Computed values

At the PBEsol level, tetragonal SnGe3Si6 (space group I-4m2, tetragonal) shows a wavenumber of the lowest-lying optical phonon at the Brillouin zone centre (negative if imaginary) of 62.34 cm^-1.
At the HSE06 level, BaAgGa3 (space group I-4m2) shows an average volume per atom of 23.1 Å³/atom.
At the r2SCAN + spin-orbit coupling level, tetragonal AgPd5Ni4 (space group P4/mmm, tetragonal) shows a total spin magnetisation (μ₀M_spin) of 0.44 T.
According to r2SCAN, tetragonal Ru2FeW (space group P4/mmm, tetragonal) has an abs(m_spin) on Fe (SOC) of 2.66 μ_B.
At the r2SCAN level, triclinic Cr2PdNa2O8 (space group P-1, triclinic) shows an effective mass of electrons at an angle of 3° to the crystallographic a axis of 0.87 mₑ, an effective electron mass at 18° to the [01−1] direction of 3.5 mₑ and an effective electron mass at 10° to the [011] direction of 9.9 mₑ.
According to r2SCAN, cubic Li7Co (space group Fm-3m, cubic) (remark: not the ground state; doubtful) has a polycrystalline longitudinal sound velocity of 5.040 km/s, a v_t (polycrystal) of 2.882 km/s and a θ_D^el of 365.8 K.
At the PBEsol level, MoNi9As2 (space group P4/mmm) (+1.2% biaxial strain in the (110) plane) shows a D(E) averaged from about 0.4 eV below to about 0.4 eV above E_F of 1.032 states/eV per atom, a strain energy per atom of 3.156 meV/atom and an average in-plane normal stress (+ tensile, − compressive) of 3.908 GPa.
At the r2SCAN level, Pd4CuAl5 (space group P4/mmm) shows an absorption cross section per unit volume of a small sphere in water from 400 to 700 nm of 26 μm²/μm³ and an absorption cross section per unit volume of a small sphere in water from 700 to 1350 nm of 3.4 μm²/μm³.
At the PBEsol level, the (01-11) surface of trigonal Al2Ga4Ir2Co3 (space group P-3m1, trigonal) (no spin) shows a WF of 4.64 eV.
According to SevenNet-l3i5+D3(BJ) (machine-learned potential), triclinic H2InCl5 (space group P1, triclinic) has an E_f of -0.84 eV per atom.
According to BEEF-vdW, monoclinic NbNi (space group P21/m, monoclinic) has a wavenumber of the lowest-lying optical phonon at the Brillouin zone centre (negative if imaginary) of 94.64 cm^-1.
At the r2SCAN level, hexagonal GaZnZr (space group P63/mmc, hexagonal) shows a rigidity modulus of 84.5 GPa, an elastic modulus of 206 GPa, a lateral contraction ratio ν of 0.22, a crystal density of 7.34 g/cm^3, a bulk modulus of elasticity of 120 GPa and a Ranganathan–Ostoja-Starzewski anisotropy index of 0.38.
At the CHGNet 0.3.0 (machine-learned potential) level, orthorhombic chromium monoboride (+2.25% shear strain between [001] and [010]) shows a wavenumber of the lowest-lying optical phonon at the Brillouin zone centre (negative if imaginary) of 133.6 cm^-1.
At the r2SCAN+U level, monoclinic MnNiAg2O4 (space group P2/m, monoclinic) (at 300 K) shows a phonon thermal conductivity along the a axis of 16 W/(m·K), a b-direction phonon thermal conductivity k_ph of 24 W/(m·K) and a lattice thermal conductivity along the c axis of 26 W/(m·K).
At the r2SCAN+rVV10 level, trigonal Nb3TeCl7 (space group P-3m1, trigonal) shows a rigidity modulus of 17.3 GPa, an elastic modulus of 43.6 GPa, a lateral contraction ratio ν of 0.26, a crystal density of 4.18 g/cm^3, a bulk modulus of elasticity of 24.8 GPa and a Ranganathan–Ostoja-Starzewski anisotropy index of 5.1.
According to r2SCAN+rVV10, hexagonal Zr3Se4 (space group P63/m, hexagonal) has an average volume per atom of 25.1 Å³/atom.